Task: estimate the r2SCAN+rVV10 result for ScHfSb (space group P4/nmm).
Answer: unit-cell volume (6 atoms) 136.1 Å³

Task: estimate the HSE06 result for Pd1 Se2 Tl2 (space group Pbam).
Answer: volume of the unit cell (10 atoms) 264.8 Å³

Q: What does HSE06 give for In2PBi (space group I-42d)?
A: The unit cell volume (Z = 4) is 500.3 Å³ and the volume per atom is 31.27 Å³.

Task: estimate the GGA-PBEsol result for TlAt (space group Fm-3m).
Answer: volume of the conventional unit cell 339.7 Å³ and number of formula units Z 4

Task: estimate the r²SCAN result for P1 V1 Zr1 (space group Pnma).
Answer: unit cell volume 183.4 Å³, number of formula units Z 4 and volume per atom 15.28 Å³

Task: estimate the rigid-ion Morse (force field) result for clinoenstatite (MgSiO3) (space group P21/c).
Answer: cell volume V 429.3 Å³, number of formula units Z 8 and volume per atom 10.73 Å³

Q: What does r²SCAN give for Ca2HfZrSb4 (space group P2/m)?
A: The cell volume is 225.1 Å³ and the number of atoms in the cell is 8.

Q: What does r²SCAN give for Hg2 Ni3 S2 (space group R-3m)?
A: The unit-cell volume (hexagonal axes, 21 atoms) is 348.4 Å³ and the volume per atom is 16.59 Å³.